Computed values

Within DFT-LDA, bcc iron (Im-3m, cubic) is found to have a unit-cell volume of 21.17 Å³, a number of atoms in the cell of 2 and a volume per atom of 10.59 Å³.
Ag2LaBaSb2 (P-3m1, trigonal) was studied in GGA-PBEsol, where its unit-cell volume (6 atoms) equals 168.8 Å³ and its volume per atom equals 28.13 Å³.
NiRh3Al8 (Pm-3m) was studied in r²SCAN, where its unit-cell volume (Z = 1) equals 193.2 Å³ and its volume per atom equals 16.10 Å³.
GaCaSiH (P3m1, trigonal) was studied in r²SCAN, where its unit-cell volume equals 68.24 Å³ and its number of formula units Z equals 1.
lanthanum sulfide chloride (Pnma, orthorhombic) was studied in r²SCAN, where its unit-cell volume equals 288.7 Å³ and its number of formula units Z equals 4.
arsenic triselenide (P-3m1, trigonal) was studied in MACE-MPA-0+D3(BJ) (machine-learned potential), where its unit-cell volume equals 115.3 Å³, its number of atoms in the cell equals 5 and its volume per atom equals 23.06 Å³.
Within r²SCAN, Na2Pt2B (P4/mbm) is found to have a unit-cell volume of 159.9 Å³ and a number of formula units Z of 2.
Ni2SSe (P3m1, trigonal) was studied in PW91, where its unit-cell volume equals 70.01 Å³ and its number of formula units Z equals 1.
KLaO2 (P63/mmc) was studied in r²SCAN, where its unit-cell volume equals 149.0 Å³ and its number of formula units Z equals 2.
Within r²SCAN, AlPtRuTi (I-4m2, tetragonal) is found to have a unit-cell volume (8 atoms) of 114.9 Å³.
Within GGA-PBE, InBN2 (P-4m2) is found to have a unit-cell volume of 41.16 Å³, a number of atoms in the cell of 4 and a volume per atom of 10.29 Å³.
Within r²SCAN, Rh2SrGe2 (I4/mmm, tetragonal) is found to have a unit-cell volume of 190.8 Å³ and a number of atoms in the cell of 10.